First-principles data

Compound & Symmetry & Functional & Remark & Result \\
\hline
KGeAs & No. 160 & PET-OMat-S (machine-learned potential) & - & unit-cell volume (hexagonal axes) 255.5 Å³; number of atoms in the cell 9 \\
ScAl$_2$Si$_2$ & No. 164 & PET-OMAD-S (machine-learned potential) & - & unit cell volume 90.42 Å³; number of atoms in the cell 5 \\
MnBSn & P21/m & HSE06 & - & unit cell volume (6 atoms) 76.67 Å³ \\
Heusler MnPd2Ge & Fm-3m & PET-OMat-S (machine-learned potential) & - & volume of the unit cell 241.4 Å³; number of atoms in the cell 16 \\
Mg$_3$WAs$_3$ & No. 63 & HSE12s & - & unit cell volume (Z = 4) 555.6 Å³ \\
tetragonal BiOCl & P4/nmm & HSE06+D3 & - & unit cell volume 107.8 Å³; number of formula units Z 2 \\
TaPd$_8$ & No. 139 & r²SCAN & - & conventional cell volume 270.5 Å³; number of atoms in the cell 18 \\
La$_3$YS$_6$ & No. 156 & PET-OMAD-S+D3(BJ) (machine-learned potential) & - & conventional cell volume (10 atoms) 241.4 Å³ \\
TiGe & No. 123 & r²SCAN & - & unit cell volume 31.36 Å³; number of atoms in the cell 2; volume per atom 15.68 Å³ \\
cubic BiFeO$_3$ & - & r²SCAN & doubtful & unit cell volume (Z = 1) 57.80 Å³; volume per atom 11.56 Å³ \\
La$_5$Sb$_3$Br & No. 193 & r²SCAN+rVV10 & - & volume of the conventional unit cell (Z = 2) 543.8 Å³ \\
Y$_2$RuNi & No. 123 & rev-vdW-DF2 & - & cell volume (4 atoms) 76.57 Å³ \\
alpha-Sr$_2$VO$_4$ & - & revPBE & - & conventional cell volume (14 atoms) 192.0 Å³; volume per atom 13.71 Å³ \\
LiCu3SiTe4 & Pnma & r²SCAN & - & unit cell volume (Z = 4) 887.4 Å³ \\
HgZn$_4$S$_2$Te$_3$ & No. 8 & Stillinger-Weber (force field) & - & unit cell volume 515.0 Å³; number of formula units Z 2; volume per atom 25.75 Å³ \\
LiCd2InS4 & I-42m & HSE06 & - & cell volume V 387.0 Å³; number of formula units Z 2; volume per atom 24.18 Å³ \\
LaOs$_2$RhB$_2$ & No. 65 & r²SCAN & - & cell volume 165.1 Å³; number of formula units Z 2 \\
CF$_4$ phase II & - & rVV10 & doubtful: two programs disagree under rVV10 & volume of the unit cell (20 atoms) 240.6 Å³ \\
Rb$_2$NaBi & No. 194 & HSE06 & - & conventional cell volume 351.7 Å³; number of formula units Z 2 \\
Cu$_3$Sc$_3$SiSe$_8$ & No. 81 & PBEsol & - & volume of the conventional unit cell (Z = 1) 357.5 Å³; volume per atom 23.84 Å³ \\
CaCuIn$_2$ & No. 63 & r²SCAN+rVV10 & - & unit-cell volume (16 atoms) 348.0 Å³ \\
La$_5$Cu$_4$Al & No. 123 & r²SCAN & - & cell volume V (10 atoms) 249.2 Å³ \\
LiBa$_2$PuO$_6$ & No. 225 & r²SCAN & - & volume of the unit cell (40 atoms) 580.4 Å³; volume per atom 14.51 Å³ \\
SrTiO$_3$ & No. 160 & PBEsol & - & unit cell volume (hexagonal axes) 177.7 Å³; number of atoms in the cell 15 \\